- Fe₄Zn (I4/m, tetragonal): DFT (r2SCAN) ρλ along the worst axis 10.3 ×10⁻¹⁶ Ω m², spin polarization P of the electric current 75 %
- KAu₄Sn₆ (Fddd, orthorhombic): DFT (r2SCAN) ρλ along the worst axis 58.6 ×10⁻¹⁶ Ω m²